DFT results

| Crystal | Symmetry | Method | Result |
|---|---|---|---|
| CaNi4P2 | P42/mnm | DFT (r2SCAN) | unit cell volume (14 atoms) 177.8 Å³ |
| Al4Te2SeS | R3m | DFT (LDA) | unit cell volume (hexagonal axes) 622.1 Å³; number of formula units Z 3 |
| SrSeS | Cmcm | PET-OMAD-S+D3(BJ) (machine-learned potential) | unit cell volume 294.6 Å³; number of atoms in the cell 12 |
| Ti3AuIn2 | P4/mmm | DFT (PBEsol) | unit cell volume 106.4 Å³; number of formula units Z 1; volume per atom 17.74 Å³ |